[r2SCAN meta-GGA] IrCa3O6 (space group R-3, #148): theoretical Kane energy of the transition across the least direct gap = 0.00 eV
[r2SCAN+rVV10] Y2TbK3S6 (space group C2/m, #12): distance to the next valence band = 0.00 eV
[r2SCAN with spin–orbit coupling] LaTe2 (space group Pma2), holes (remark: The undoped crystal's own electrons and holes change the coefficient by 10 μV/K or more up to 10²⁰ per cm³ at 300 K, up to 10²⁰ at 600 K and up to 10²⁰ at 900 K, and the second set's often at heavier doping and lower temperature too. Those values hang on the overlap, and on giving electrons and holes the same relaxation time. r2SCAN can close a real gap. HSE06 gives these bands no gap): Seebeck coefficient at 600 K (doping 1e+18 per cm³) = 75 μV/K, Seebeck coefficient at 600 K (doping 1e+19 per cm³) = 77 μV/K, Seebeck coefficient at 600 K (doping 1e+20 per cm³) = 88 μV/K, Seebeck coefficient at 600 K (doping 1e+21 per cm³) = 25 μV/K
[r2SCAN+U] MnTiS3O12 (space group R3c, #161): shear modulus = 30.8 GPa, Young's modulus = 78.4 GPa, Poisson ratio = 0.27, density = 2.76 g/cm³, hydrostatic bulk modulus = 44.8 GPa, universal anisotropy index = 3.5
[r2SCAN meta-GGA] In3Ag2Ca (space group Immm, #71): interband ε2 (3 eV) = 7.3, interband ε2 (5 eV) = 3.4
[r2SCAN+rVV10] PrPS (space group Pnma, #62), (001) surface plane (remark: 4f levels left out): surface ionization energy = 5.54 eV
[HSE06 hybrid DFT] Ag2SrTe2 (space group P-3m1, #164): electronic permittivity = 7.37, refractive index = 2.71, birefringence = 0.005, reflectance below the gap = 0.213, electronic polarisability = 23.4 Å³ per formula unit
[r2SCAN meta-GGA] Sc0.75Y0.25B12 (space group Fm-3m, #225), statistically disordered mixed crystal: mixing energy = 0.6 meV/atom, interaction parameter = 0.039 eV per shared site, density = 3.02 g/cm³, volume above Vegard's law = 0.0 %